compound & symmetry & functional & result \\
\hline
Cr1 P1 S3 Te1 & C2/m, #12 & r²SCAN+rVV10 & rms vibrational amplitude of chromium along a single axis at T = 298 K 0.103 Å; rms vibrational amplitude of phosphorus along a single axis at T = 298 K 0.104 Å; rms vibrational amplitude of tellurium along a single axis at T = 298 K 0.104 Å; rms vibrational amplitude of sulfur along a single axis at T = 298 K 0.124 Å \\
S2 Sc2 Te1 & Immm, #71 & r²SCAN+rVV10 & rms vibrational amplitude of scandium along a single axis at T = 298 K 0.091 Å; rms vibrational amplitude of tellurium along a single axis at T = 298 K 0.158 Å; rms vibrational amplitude of sulfur along a single axis at T = 298 K 0.089 Å \\
sodium cadmium chloride (Na2CdCl4) & Pbam, #55 & r²SCAN & rms vibrational amplitude of sodium along a single axis at T = 298 K 0.174 Å; rms vibrational amplitude of cadmium along a single axis at T = 298 K 0.131 Å; rms vibrational amplitude of chlorine along a single axis at T = 298 K 0.139 Å \\
B2 Ca1 O6 Zr1 & R-3, #148 & r²SCAN & rms vibrational amplitude of calcium along a single axis at T = 298 K 0.085 Å; rms vibrational amplitude of zirconium along a single axis at T = 298 K 0.068 Å; rms vibrational amplitude of boron along a single axis at T = 298 K 0.076 Å; rms vibrational amplitude of oxygen along a single axis at T = 298 K 0.088 Å \\
Ca-Au compound CaAu & Cmcm, #63 & r²SCAN & rms vibrational amplitude of calcium along a single axis at T = 298 K 0.111 Å; rms vibrational amplitude of gold along a single axis at T = 298 K 0.113 Å \\
thallium tin chloride (TlSn2Cl5) & I4/mcm, #140 & r²SCAN+rVV10 & rms vibrational amplitude of thallium along a single axis at T = 298 K 0.186 Å; rms vibrational amplitude of tin along a single axis at T = 298 K 0.185 Å; rms vibrational amplitude of chlorine along a single axis at T = 298 K 0.159 Å \\
Ba2GeSe4 & P21/m & r²SCAN+rVV10 & rms vibrational amplitude of barium along a single axis at T = 298 K 0.128 Å; rms vibrational amplitude of germanium along a single axis at T = 298 K 0.110 Å; rms vibrational amplitude of selenium along a single axis at T = 298 K 0.133 Å \\
Ba2Y3Si2O8F5 & Pba2 & r²SCAN & rms vibrational amplitude of barium along a single axis at T = 298 K 0.092 Å; rms vibrational amplitude of yttrium along a single axis at T = 298 K 0.071 Å; rms vibrational amplitude of silicon along a single axis at T = 298 K 0.069 Å; rms vibrational amplitude of oxygen along a single axis at T = 298 K 0.091 Å; rms vibrational amplitude of fluorine along a single axis at T = 298 K 0.112 Å \\
Mg6CoO8 & Fm-3m & r²SCAN+U & rms vibrational amplitude of magnesium along a single axis at T = 298 K 0.065 Å; rms vibrational amplitude of cobalt along a single axis at T = 298 K 0.049 Å; rms vibrational amplitude of oxygen along a single axis at T = 298 K 0.063 Å \\
Ca-Rh-Sn compound CaRh2Sn & Fm-3m, #225 & r²SCAN & rms vibrational amplitude of calcium along a single axis at T = 298 K 0.075 Å; rms vibrational amplitude of rhodium along a single axis at T = 298 K 0.078 Å; rms vibrational amplitude of tin along a single axis at T = 298 K 0.071 Å \\
Cs2VF6 & Immm & r²SCAN+U & rms vibrational amplitude of cesium along a single axis at T = 298 K 0.177 Å; rms vibrational amplitude of vanadium along a single axis at T = 298 K 0.160 Å; rms vibrational amplitude of fluorine along a single axis at T = 298 K 0.195 Å \\
BaMnAsF & P4/nmm & r²SCAN & rms vibrational amplitude of barium along a single axis at T = 298 K 0.094 Å; rms vibrational amplitude of manganese along a single axis at T = 298 K 0.094 Å; rms vibrational amplitude of arsenic along a single axis at T = 298 K 0.090 Å; rms vibrational amplitude of fluorine along a single axis at T = 298 K 0.109 Å \\